Computed values

Compound  Space group  Theory  Result
Eu₃SnI₈  No. 166  DFT-HSE06  calculated E_gap 2.06 eV
C₈H₁₂N₂O₃  No. 4  r2SCAN+rVV10  average Bader volume per C atom 7.0 Å³; average Bader volume per H atom 5.2 Å³; average Bader volume per O atom 15.8 Å³; average Bader volume per N atom 11.0 Å³